| Compound | Symmetry | Theory | Unit cell volume [Å³] | Number of formula units Z |
|---|---|---|---|---|
| B33 NiTi | Cmcm | DFT-LDA | 102.8 | 4 |